Computed values

According to r2SCAN+rVV10, the (010) surface of BaLaBi2S6 in P21/c (ending in 2 S over LaBi and, on the other side, ending in BaS over BaS) has an averaged surface energy E_surf of 0.73 J m-2 and a mean surface stress (fxx + fyy)/2 (tension positive) of 0.1 N/m.
At the DFT-r2SCAN level, FeCo6 in R-3 shows an E_form of 0.00 eV per atom.
At the DFT-r2SCAN level, BaAu2Zn5 in Immm shows a nearest-neighbour Au–Zn distance of 2.52 Å, a minimum Zn–Zn interatomic distance of 2.60 Å and a nearest-neighbour Ba–Au distance of 3.39 Å.
At the r2SCAN+U level, SrAg2FeF8 in P2/m shows a Néel point of 15 K, a magnetic transition temperature (MFA) of 263 K, a Weiss temperature of -1.9 K and a spin-wave bandwidth of 557 meV.
According to r2SCAN+U, BaCeO2I in Cmcm has a net spin moment of 0.00 μB per atom.
According to rVV10, ordered Zr0.5Hf0.5SeTe in P2/m has a wavenumber of the lowest-lying optical phonon at the Brillouin zone centre (negative if imaginary) of 38.26 cm^-1.
According to r2SCAN + spin-orbit coupling, holes in chalcopyrite MgSiP2 in I-42d has a S at carrier concentration 1e+18 cm⁻³ and T = 300 K of 431 μV/K, a S at carrier concentration 1e+19 cm⁻³ and T = 300 K of 251 μV/K, a S at carrier concentration 1e+20 cm⁻³ and T = 300 K of 159 μV/K and a S at carrier concentration 1e+21 cm⁻³ and T = 300 K of 103 μV/K.
At the DFT-r2SCAN level, Ca5Pd4In in P4/mmm shows a free-carrier plasma frequency of 4.79 eV, a r.m.s. Fermi speed of 7.27 ×10⁵ m/s, a ρ0λ product of 17.0 ×10⁻¹⁶ Ω m², a minimum plasma frequency of 4.62 eV, a highest plasma frequency ωp in any direction of 5.13 eV and a ρλ along the most favorable axis of 13.7 ×10⁻¹⁶ Ω m².
Measurements on Cu2O (Pn-3m) find a linear thermal expansion coefficient of 4.3 10⁻⁶/K (293 to 1023 K) and a Grüneisen parameter of 0.223 (cubic, 293 K, from measured expansion, bulk modulus and heat capacity). At the DFT-r2SCAN level, cuprite Cu2O shows an αV/3 at room temperature of -0.7 ppm/K, an average linear CTE (300–1000 K) of 0.8 ppm/K, a mean linear CTE at room temperature (full QHA) of -0.7 ppm/K, a mode-averaged Grüneisen parameter ⟨γ⟩ at room temperature of -0.10, a thermal pressure coefficient γV at room temperature of -0.25 MPa/K and a relative volume increase due to zero-point motion of 0.60 % of volume.
According to r2SCAN+rVV10, amorphous 58In2O3·20.5Ga2O3·21.4GeO2 (remark: a learned potential made the glass) has a volumetric mass density of 6.262 g/cm³, a Young's modulus (Y) of 100.029 GPa, an average cation coordination number of 5.259, an average bond distance of 2.068 Å and an energy of formation of -1.831 eV per atom.
According to DFT-r2SCAN, ScZrF6 in Fm-3m has a μ_Sc of 0.20 Bohr magnetons and a μ_Zr of 0.32 Bohr magnetons.
At the r2SCAN shifted to the HSE06 gap level, Rb2Na2OsO6 in C2/m shows a computed energy difference ΔE (absorption onset minus band gap) of 0.29 eV, an optical absorption edge at 10 μm⁻¹ (direct transitions only) of 3.31 eV, an absorption coefficient at 589 nm from direct transitions of 0.00 per μm and an ideal solar cell efficiency for a 0.5 μm thick absorber with direct absorption only of 6.5 %.
At the DFT-r2SCAN level, Na3BeAlSi2O8 in P2_12_12 shows a net spin moment of 0.00 μB per atom.
According to DFT-r2SCAN, Na2UTe2O10 in C2/m has a B0 of 55 GPa.
At the CHGNet 0.3.0 (machine-learned potential) level, ilmenite-type ZnSnO3 in R-3 (-3% uniaxial strain along [0001], other dimensions held) shows a strain energy of 4.662 meV atom⁻¹ and a uniaxial stress (+ tensile, − compressive) of -4.394 GPa.
According to DFT-r2SCAN, Ti12AlSn3 in Pmmm has a 3d orbital population per Ti atom (occupied states) of 2.9, a centre of gravity of the occupied Ti 3d states with respect to the Fermi energy of -1.32 eV, a 3p orbital population per Al atom (occupied states) of 2.8, a centre of gravity of the occupied Al 3p states with respect to the Fermi energy of -2.22 eV, a 5s orbital population per Sn atom (occupied states) of 1.4 and a centre of gravity of the occupied Sn 5s states with respect to the Fermi energy of -8.33 eV.